DFT results

* triclinic C$_{36}$H$_{20}$N$_{10}$O$_{10}$Pb$_2$ (space group P-1): r2SCAN+rVV10 shifted to the HSE06 gap long-wavelength limit of the optical refractive index n$_∞$ 1.93, clamped-ion dielectric permittivity ε(∞) 3.72, n at 589 nm 2.01, double refraction at long wavelengths 0.472, optical anisotropy Δn (589 nm) 0.545, Abbe value 16